DFT results

We ran r2SCAN+rVV10 on thallium molybdate [C2, #5] and found that its magnetic moment per formula unit is 0.00 μB.
When Na3GdF6 [R-3] is calculated with r2SCAN+rVV10 (remark: the magnetic order is undecided), the magnetic moment per formula unit is 7.0 μB.
When TiVCo2Sb2 [P-4m2] is calculated with BLYP (remark: another spin order may be lower), the magnetic moment per formula unit is 1.00 μB.
We ran r2SCAN on Ba2Cu2CoO2S2 [I4/mmm] and found that its magnetic moment per formula unit is 0.00 μB.
When Co$_{2}$AlO$_{4}$ [Imma, #74] is calculated with PBE+U, the magnetic moment per formula unit is 0.00 μB.
We ran r2SCAN on Sr$_{2}$Fe$_{2}$O$_{7}$ [Fd-3m, #227] (remark: the magnetic order is undecided) and found that its magnetic moment per formula unit is 6.00 μB.
We ran PBE+U on Ba$_{3}$Mn$_{2}$O$_{5}$F$_{2}$ [I4/mmm, #139] (remark: other calculations of this phase find no net moment) and found that its magnetic moment per formula unit is 8.00 μB.
When CoSc$_{3}$N [Pm-3m, #221] is calculated with WC (remark: another spin order may be lower), the magnetic moment per formula unit is 0.56 μB.
We ran r2SCAN+rVV10 on PdIn$_{2}$GeTe$_{5}$ [P-3m1, #164] and found that its magnetic moment per formula unit is 0.00 μB.
When K$_{2}$Ba$_{2}$Fe$_{3}$Ru$_{5}$As$_{4}$P$_{4}$ [Cmm2, #35] is calculated with PBEsol, the magnetic moment per formula unit is 0.00 μB.
We ran r2SCAN on W$_{2}$MnB$_{2}$ [P4/mbm, #127] and found that its magnetic moment per formula unit is 0.00 μB.
When MgZn$_{2}$N$_{2}$ [P-3m1, #164] is calculated with r2SCAN, the magnetic moment per formula unit is 0.00 μB.
We ran r2SCAN+rVV10 on Ir$_{2}$N [P-3m1, #164] and found that its magnetic moment per formula unit is 0.00 μB.
We ran r2SCAN on Ca$_{6}$Ni$_{8}$Zn$_{15}$ [Fm-3m, #225] and found that its magnetic moment per formula unit is 1.27 μB.
We ran PBE on Fe$_{3}$NiAs$_{2}$ [Pmc2$_{1}$, #26] (remark: other calculations of this phase find no net moment) and found that its magnetic moment per formula unit is 4.1 μB.
We ran r2SCAN on CaReB$_{4}$ [Cmmm, #65] and found that its magnetic moment per formula unit is 0.00 μB.
When rocksalt rubidium iodide is calculated with r2SCAN+rVV10, the magnetic moment per formula unit is 0.00 μB.
We ran r2SCAN on LiBeBO$_{3}$ [P2$_{1}$, #4] and found that its magnetic moment per formula unit is 0.00 μB.
We ran PBEsol+SOC on full-Heusler FeCo$_{2}$Al and found that its magnetic moment per formula unit is 4.94 μB.
When Ge$_{3}$F$_{8}$ [P2$_{1}$/c, #14] is calculated with HSE06, the magnetic moment per formula unit is 0.00 μB.
We ran r2SCAN+rVV10 on ZrGe$_{2}$O$_{6}$ [P4$_{2}$/mnm, #136] and found that its magnetic moment per formula unit is 0.00 μB.
When VO(AsO4) [P4/n] is calculated with r2SCAN+U+rVV10, the magnetic moment per formula unit is 0.00 μB.
When LiCuFe₂Te₄ [I4̄2m] is calculated with r2SCAN+rVV10, the magnetic moment per formula unit is 0.00 μB.
When cubic perovskite lanthanum ferrite is calculated with LAK (remark: another spin order may be lower), the magnetic moment per formula unit is 4.59 μB.
We ran r2SCAN+U on Mn3CrO8 [P1] and found that its magnetic moment per formula unit is 0.00 μB.
When Gd$_{7}$LuMo$_{12}$O$_{48}$ [Cm, #8] is calculated with r2SCAN (remark: the magnetic order is undecided), the magnetic moment per formula unit is 7.00 μB.
We ran PBE on Li2SrTl [Fm-3m] and found that its magnetic moment per formula unit is 0.00 μB.
When wittichenite BiCu$_{3}$S$_{3}$ is calculated with r2SCAN+rVV10, the magnetic moment per formula unit is 0.00 μB.
When Na$_{6}$ZnSn$_{2}$ [C2/m, #12] is calculated with r2SCAN, the magnetic moment per formula unit is 0.00 μB.
We ran r2SCAN on Na$_{2}$CoFeO$_{4}$ [P2/m, #10] and found that its magnetic moment per formula unit is 0.00 μB.
We ran r2SCAN on FeRu [R-3m, #166] and found that its magnetic moment per formula unit is 0.00 μB.
We ran PBEsol on Sc$_{3}$PtCu$_{2}$ [P-3m1, #164] and found that its magnetic moment per formula unit is 0.00 μB.